formula & symmetry & theory & result \\
\hline
C4H16Cl4CuN2O2 & C2/c & r2SCAN+rVV10 shifted to the HSE06 gap & photon energy at which the direct absorption coefficient reaches 1 μm⁻¹ 3.15 eV; calculated E_onset − E_g 0.29 eV; photon energy at which the direct absorption coefficient reaches 10 μm⁻¹ 4.04 eV; direct-transition absorption coefficient α(589 nm) 0.00 per μm; ideal PCE at 0.5 μm absorber thickness (direct transitions only) 2.2 % \\
Ca4NTe2 & I4/mmm, No. 139 & r2SCAN+rVV10 & N(E_F) 0.46 per eV per atom \\